We ran r2SCAN+rVV10 on a-HfZrAlO<sub>x</sub> (Hf:Zr:Al = 68:23:9) (remark: a learned potential made the glass) and found that its high-frequency relative permittivity (ε<sub>∞</sub>) is 4.32 and its static dielectric constant is 19.2.